DFT results

crystal; space group; theory; result
MgCdS₂; P1; r²SCAN shifted to the HSE06 gap; "refractive index at 589 nm in a direction 38° from the a axis 2.24; 589 nm refractive index for polarization 32° off the c-axis 2.28; refractive index at 589 nm for light polarized at 38° to b 2.33"
CdAt₂; R-3m; DFT (LDA); me* 0.11 m_0